Simulation summary

Crystal & Symmetry & Functional & Remark & Result \\
\hline
orthorhombic Dy$_2$Ni$_3$Si$_5$ & Ibam & DFT (r2SCAN) & - & stiffness coefficient c$_{44}$ 100 GPa; stiffness coefficient c$_{55}$ 86.5 GPa; stiffness coefficient c$_{66}$ 108 GPa \\
monoclinic Sr$_2$PdCu & P2$_1$/m & DFT (r2SCAN) & - & stiffness coefficient c$_{44}$ 22.6 GPa; stiffness coefficient c$_{55}$ 18.4 GPa; stiffness coefficient c$_{66}$ 24.0 GPa; stiffness coefficient c$_{15}$ -5.6 GPa; stiffness coefficient c$_{25}$ 0.3 GPa; stiffness coefficient c$_{35}$ 1.9 GPa \\
triclinic C$_{14}$H$_{15}$ClO$_2$S & P-1 & r2SCAN+rVV10 & - & stiffness coefficient c$_{45}$ -0.3 GPa; stiffness coefficient c$_{46}$ -1.0 GPa; stiffness coefficient c$_{56}$ 0.8 GPa \\
hexagonal Ba$_4$Rh$_2$AuZn & P-6m2 & r2SCAN+rVV10 & - & stiffness coefficient c$_{11}$ 53.4 GPa; stiffness coefficient c$_{12}$ 37.1 GPa; stiffness coefficient c$_{13}$ 6.6 GPa; stiffness coefficient c$_{33}$ 25.4 GPa; stiffness coefficient c$_{44}$ 1.1 GPa \\
monoclinic VNi$_3$Rh & Cm & DFT (r2SCAN) & - & stiffness coefficient c$_{11}$ 353 GPa; stiffness coefficient c$_{12}$ 208 GPa; stiffness coefficient c$_{13}$ 153 GPa; stiffness coefficient c$_{22}$ 304 GPa; stiffness coefficient c$_{23}$ 190 GPa; stiffness coefficient c$_{33}$ 343 GPa \\
defect chalcopyrite mercury gallium telluride & - & r2SCAN+rVV10 & - & stiffness coefficient c$_{16}$ 0.0 GPa \\
monoclinic SrAgAu & C2/m & DFT (r2SCAN) & - & stiffness coefficient c$_{11}$ 85.5 GPa; stiffness coefficient c$_{12}$ 44.3 GPa; stiffness coefficient c$_{13}$ 37.6 GPa; stiffness coefficient c$_{22}$ 96.9 GPa; stiffness coefficient c$_{23}$ 50.0 GPa; stiffness coefficient c$_{33}$ 70.7 GPa \\
monoclinic KCrP$_2$S$_7$ & C2 & DFT (r2SCAN) & - & stiffness coefficient c$_{44}$ 4.8 GPa; stiffness coefficient c$_{55}$ 6.1 GPa; stiffness coefficient c$_{66}$ 20.9 GPa; stiffness coefficient c$_{15}$ 3.2 GPa; stiffness coefficient c$_{25}$ -2.1 GPa; stiffness coefficient c$_{35}$ 0.0 GPa \\
orthorhombic CuSnVS$_4$ & Imma & DFT (r2SCAN) & - & stiffness coefficient c$_{44}$ 53.0 GPa; stiffness coefficient c$_{55}$ 49.4 GPa; stiffness coefficient c$_{66}$ 30.8 GPa \\
orthorhombic TmNiGa & Pnma & DFT (r2SCAN) & - & stiffness coefficient c$_{11}$ 155 GPa; stiffness coefficient c$_{12}$ 50.5 GPa; stiffness coefficient c$_{13}$ 83.6 GPa; stiffness coefficient c$_{22}$ 184 GPa; stiffness coefficient c$_{23}$ 104 GPa; stiffness coefficient c$_{33}$ 155 GPa \\
rhombohedral Ba$_6$Lu$_2$W$_3$O$_{18}$ & R-3m & DFT (r2SCAN) & - & stiffness coefficient c$_{11}$ 235 GPa; stiffness coefficient c$_{12}$ 79.9 GPa; stiffness coefficient c$_{13}$ 71.6 GPa; stiffness coefficient c$_{33}$ 196 GPa; stiffness coefficient c$_{44}$ 50.9 GPa; stiffness coefficient c$_{14}$ -5.4 GPa \\
monoclinic Ta$_3$Te$_4$ & C2/m & DFT (r2SCAN) & - & stiffness coefficient c$_{11}$ 136 GPa; stiffness coefficient c$_{12}$ 38.3 GPa; stiffness coefficient c$_{13}$ 37.5 GPa; stiffness coefficient c$_{22}$ 122 GPa; stiffness coefficient c$_{23}$ 56.1 GPa; stiffness coefficient c$_{33}$ 174 GPa \\
triclinic Pd$_4$Cu$_5$Ge & P-1 & DFT (r2SCAN) & - & stiffness coefficient c$_{11}$ 264 GPa; stiffness coefficient c$_{12}$ 117 GPa; stiffness coefficient c$_{13}$ 128 GPa; stiffness coefficient c$_{22}$ 247 GPa; stiffness coefficient c$_{23}$ 131 GPa; stiffness coefficient c$_{33}$ 262 GPa \\
orthorhombic fluorosulfonic acid (HSO$_3$F) & P2$_1$2$_1$2$_1$ & r2SCAN+rVV10 and r2SCAN & - & stiffness coefficient c$_{44}$ 12.6 GPa; stiffness coefficient c$_{55}$ 7.7 GPa; stiffness coefficient c$_{66}$ 7.3 GPa \\
monoclinic C$_{11}$H$_{14}$O$_3$S$_2$ & P2$_1$ & r2SCAN+rVV10 & - & stiffness coefficient c$_{11}$ 15.6 GPa; stiffness coefficient c$_{12}$ 9.5 GPa; stiffness coefficient c$_{13}$ 9.4 GPa; stiffness coefficient c$_{22}$ 19.0 GPa; stiffness coefficient c$_{23}$ 9.4 GPa; stiffness coefficient c$_{33}$ 14.6 GPa \\
monoclinic Ti$_3$Cu$_2$Ga$_4$ & C2/m & DFT (r2SCAN) & - & stiffness coefficient c$_{11}$ 247 GPa; stiffness coefficient c$_{12}$ 84.7 GPa; stiffness coefficient c$_{13}$ 65.5 GPa; stiffness coefficient c$_{22}$ 266 GPa; stiffness coefficient c$_{23}$ 81.3 GPa; stiffness coefficient c$_{33}$ 242 GPa \\
La3Rh4Al2 & C2/m & DFT (r2SCAN) & - & stiffness coefficient c$_{46}$ 2.5 GPa \\
trigonal Rb$_3$ScV$_2$O$_8$ & P-3m1 & DFT (r2SCAN) & - & stiffness coefficient c$_{11}$ 144 GPa; stiffness coefficient c$_{12}$ 43.3 GPa; stiffness coefficient c$_{13}$ 22.8 GPa; stiffness coefficient c$_{33}$ 75.8 GPa; stiffness coefficient c$_{44}$ 16.5 GPa; stiffness coefficient c$_{14}$ -8.3 GPa \\
monoclinic RbICl$_6$ & C2/c & r2SCAN+rVV10 & - & stiffness coefficient c$_{46}$ -0.9 GPa \\
monoclinic BaVO$_2$(PO$_4$) & P2$_1$/c & DFT (r2SCAN) & - & stiffness coefficient c$_{11}$ 77.4 GPa; stiffness coefficient c$_{12}$ 49.1 GPa; stiffness coefficient c$_{13}$ 58.0 GPa; stiffness coefficient c$_{22}$ 160 GPa; stiffness coefficient c$_{23}$ 54.8 GPa; stiffness coefficient c$_{33}$ 134 GPa \\
tetragonal zinc diarsenide (ZnAs$_2$) & I4$_1$22 & DFT (r2SCAN) & - & stiffness coefficient c$_{11}$ 72.1 GPa; stiffness coefficient c$_{12}$ 49.2 GPa; stiffness coefficient c$_{13}$ 33.3 GPa; stiffness coefficient c$_{33}$ 111 GPa; stiffness coefficient c$_{44}$ 44.1 GPa; stiffness coefficient c$_{66}$ 53.4 GPa \\
monoclinic CsLiF$_2$ & C2/c & DFT (r2SCAN) & - & stiffness coefficient c$_{44}$ 6.9 GPa; stiffness coefficient c$_{55}$ 9.6 GPa; stiffness coefficient c$_{66}$ 8.3 GPa; stiffness coefficient c$_{15}$ -3.5 GPa; stiffness coefficient c$_{25}$ 2.9 GPa; stiffness coefficient c$_{35}$ -3.3 GPa \\
PtGe2 & P21/c & DFT (r2SCAN) & - & stiffness coefficient c$_{44}$ 33.9 GPa; stiffness coefficient c$_{55}$ 33.9 GPa; stiffness coefficient c$_{66}$ 55.1 GPa; stiffness coefficient c$_{15}$ 11.6 GPa; stiffness coefficient c$_{25}$ -15.9 GPa; stiffness coefficient c$_{35}$ -23.0 GPa \\
MgWO4 & C2/c & DFT (r2SCAN) & elastically unstable & stiffness coefficient c$_{46}$ -22.5 GPa \\
monoclinic Ca$_2$TaNbN$_4$ & P2/m & DFT (r2SCAN) & - & stiffness coefficient c$_{46}$ 21.4 GPa \\
cubic WMo & Fd-3m & DFT (r2SCAN) & - & stiffness coefficient c$_{11}$ 527 GPa; stiffness coefficient c$_{12}$ 182 GPa; stiffness coefficient c$_{44}$ 125 GPa \\
orthorhombic Y$_2$FeRuO$_7$ & Imma & r2SCAN+U & - & stiffness coefficient c$_{11}$ 314 GPa; stiffness coefficient c$_{12}$ 125 GPa; stiffness coefficient c$_{13}$ 125 GPa; stiffness coefficient c$_{22}$ 326 GPa; stiffness coefficient c$_{23}$ 119 GPa; stiffness coefficient c$_{33}$ 331 GPa \\
tetragonal SrZn$_{11}$ & I4$_1$/amd & DFT (r2SCAN) & - & stiffness coefficient c$_{11}$ 162 GPa; stiffness coefficient c$_{12}$ 40.6 GPa; stiffness coefficient c$_{13}$ 41.2 GPa; stiffness coefficient c$_{33}$ 164 GPa; stiffness coefficient c$_{44}$ 59.0 GPa; stiffness coefficient c$_{66}$ 52.2 GPa \\
monoclinic BiHg$_4$S$_2$Cl$_5$ & P2$_1$ & r2SCAN+rVV10 & - & stiffness coefficient c$_{46}$ -0.3 GPa \\
monoclinic lanthanum yttrium sulfide (LaYS$_3$) & P2$_1$/m & r2SCAN+rVV10 & - & stiffness coefficient c$_{46}$ 2.3 GPa \\
HfTa2B4 & Immm & DFT (r2SCAN) & - & stiffness coefficient c$_{44}$ 263 GPa; stiffness coefficient c$_{55}$ 227 GPa; stiffness coefficient c$_{66}$ 279 GPa \\
monoclinic Y$_4$Sb$_2$PS & P2/m & r2SCAN+rVV10 & - & stiffness coefficient c$_{46}$ 18.9 GPa \\